DFT results

* monoclinic TbTmO2(OH)2 [Pm, No. 6]: DFT-r2SCAN electron effective mass m_n* (density of states) 0.47 m0, effective density of states in the conduction band at room temperature 8.1e+18 cm^-3, gap to the next-higher conduction band 0.58 eV, effective mass of holes 1.6 m0, DOS effective mass m*_DOS (holes) 2.3 m0, effective density of states in the valence band at room temperature 9e+19 cm^-3
* interface between VRh and CdZnTe2(110): r²SCAN with HSE06 band edges (remark: this method failed its lab check) n-type Schottky barrier 0.38 eV, p-type Schottky barrier 1.09 eV
* cubic Ba3Bi4O12 (100) surface [Im-3m, No. 229], terminated by 4 O, with 4 Bi beneath: DFT-r2SCAN workfunction 5.14 eV
* Li2CuP2O7 [C2/c], at 300 K: DFT-r2SCAN third-order anharmonic force in classically sampled thermal configurations as a percent of the harmonic force 14
* Ba2Sr6RhPd [Fm-3m]: DFT-r2SCAN mean Bader charge on barium atoms 0.25 e, mean Bader charge on strontium atoms 0.93 e, mean Bader charge on rhodium atoms -3.24 e, mean Bader charge on palladium atoms -2.60 e
* fcc aluminum(111) on a cubic rubidium oxide (111) substrate: r²SCAN+rVV10 (remark: this method failed a lab check: work of separation) interfacial work of separation 0.401 J m-2
* cubic BaScMg4 [F-43m, No. 216]: DFT-r2SCAN atomic volume 28.0 Å³ per atom
* rock-salt holmium arsenide (100) on a hexagonal Sc5Si3(0001) substrate: r²SCAN+rVV10 interfacial work of separation 1.48 J m-2, shortest interatomic distance across the interface 2.56 Å, contact potential difference -0.23 eV